Calculated properties

Zr<sub>2</sub>Rh<sub>12</sub>P<sub>7</sub> [P-3, no. 147]
functional: r²SCAN
volume per atom: 14.1 Å³/atom